Simulation summary

| formula | space group | theory | remark | net moment per formula unit [μB] |
|---|---|---|---|---|
| ScTi2N2 | Immm | r2SCAN | - | 0.00 |
| BaNi2P4 | Cccm | PBEsol | - | 0.00 |
| AgSbTe | Pnma | r2SCAN | - | 0.00 |
| Ta2Ni5Pd | P4/mmm | PBEsol | - | 0.00 |
| LuBiTe3 | R3m | r2SCAN+rVV10 | - | 0.00 |
| LaCrS3 | Pnma | AM05 | other calculations of this phase find no net moment | 3.00 |
| Pt2NiSn | I4/mmm | r2SCAN | - | 0.00 |
| Zn2Be3Si5N10 | I-4 | r2SCAN | - | 0.00 |
| 2H-CuCrO2 | - | TM | other calculations of this phase find no net moment | 3.0 |
| RbKSbOF5 | Cm | r2SCAN+rVV10 | - | 0.00 |
| Ba6SnGe2 | Immm | r2SCAN | - | 0.00 |
| Zn2SiSe4 | P-42m | r2SCAN+rVV10 | - | 0.00 |
| delafossite CuInO2 | - | r2SCAN | - | 0.00 |
| Zr3TaFe2B | Fd-3m | PBE | another spin order may be lower | 1.72 |
| GdHS | P63/mmc | r2SCAN | - | 0.00 |
| Mn2Co4Si | R-3m | r2SCAN | the magnetic order is undecided | 0.00 |
| MgRh3 | Imm2 | r2SCAN | - | 0.00 |
| vacancy-ordered double perovskite Cs2SnBr6 | - | r2SCAN+rVV10 | - | 0.00 |
| tetragonal double perovskite Sr2GaSbO6 | - | rev-vdW-DF2 | - | 0.00 |
| cubic Sr2NiWO6 | - | WC | other calculations of this phase find no net moment | 2.0 |
| Ag2CdZn | P4/mmm | r2SCAN | - | 0.00 |
| ScCo2Zn | Cmcm | r2SCAN | doubtful: it relaxed to a cell whose proportions differ from the given one's by over 8%; other calculations of this phase find no net moment | 2.01 |
| RbNp2O6 | P21/m | r2SCAN | - | 0.00 |
| Be2ScF7 | C2 | PBE0 | - | 0.00 |
| Ce8CoS17 | C2/m | r2SCAN | - | 0.00 |
| CuInSnSe4 | I-4 | r2SCAN | - | 0.00 |
| V5GaSi2 | I4/mcm | r2SCAN | - | 0.00 |
| Ta4Si | Cmcm | r2SCAN | - | 0.00 |
| B2 ThTe | - | r2SCAN | - | 0.00 |
| TlBa2NbO6 | R-3 | HSE06 | - | 0.00 |
| GdMnGe | Pnma | r2SCAN | - | 0.00 |
| tetragonal MnFeAs | P4/nmm | r2SCAN | - | 2.8 |